Simulation summary

According to r²SCAN, Pa2Ir2Sn (P4/mbm) has a total magnetic moment of 0.00 μB/formula unit. According to r²SCAN, LaSi2 (P6/mmm) has a total magnetic moment of 0.00 μB/formula unit. At the r2SCAN+rVV10 level, Ga4NiCo2Ir (No. 166) (remark: other calculations of this phase find no net moment) shows a total magnetic moment of 2.13 μB/formula unit. According to LDA+SOC, ReBaF6 (No. 148) (remark: other calculations of this phase find no net moment) has a total magnetic moment of 2.81 μB/formula unit. At the PBE level, ScPt2Al (Cmcm) shows a total magnetic moment of 0.00 μB/formula unit. According to PBEsol, Co3Au4 (No. 139) (remark: another spin order may be lower) has a total magnetic moment of 5.15 μB/formula unit. According to r²SCAN, BiRhTi (No. 216) has a total magnetic moment of 0.00 μB/formula unit. According to r2SCAN+rVV10, La2LiKO4 (No. 26) has a total magnetic moment of 0.00 μB/formula unit. At the PBE level, Pt3Co4Fe7 (No. 123) (remark: another spin order may be lower) shows a total magnetic moment of 28.22 μB/formula unit. According to HSE12s, CdMnMg2S2Te2 (No. 8) (remark: another spin order may be lower) has a total magnetic moment of 5.00 μB/formula unit. According to OFR2, neptunium diarsenide (NpAs2) (No. 129) (remark: other calculations of this phase find no net moment) has a total magnetic moment of 2.89 μB/formula unit. According to PBE, Eu2NF2 (No. 164) has a total magnetic moment of 13.0 μB/formula unit. At the r²SCAN level, Tc2P3 (C2/m) shows a total magnetic moment of 0.00 μB/formula unit. According to r²SCAN, Cd6Mg11Sr2 (No. 166) has a total magnetic moment of 0.00 μB/formula unit. At the r²SCAN level, calcium tungstate (CaWO4) (No. 88) shows a total magnetic moment of 0.00 μB/formula unit. At the LDA level, L10 PdMn (No. 123) (remark: not the ground state) shows a total magnetic moment of 4.32 μB/formula unit. At the r²SCAN level, Al4ErSr (No. 191) (remark: 4f moments left out) shows a total magnetic moment of 0.00 μB/formula unit. At the r2SCAN+U level, TiMnSr2O5 (No. 46) shows a total magnetic moment of 0.00 μB/formula unit. According to r²SCAN, BiLuS3 (No. 62) has a total magnetic moment of 0.00 μB/formula unit. According to rev-vdW-DF2, Bi2Sb2Te2S (R-3m) has a total magnetic moment of 0.00 μB/formula unit. At the r²SCAN level, MnSr6O8 (No. 225) shows a total magnetic moment of 0.00 μB/formula unit. At the r2SCAN+rVV10 level, BeZn2Te3 (No. 9) shows a total magnetic moment of 0.00 μB/formula unit. According to BEEF-vdW, Fe4O5 (No. 63) (remark: in its own antiferromagnetic order) has a total magnetic moment of 0.00 μB/formula unit. According to revPBE, AlMn2Sb (No. 4) (remark: another spin order may be lower) has a total magnetic moment of 4.38 μB/formula unit.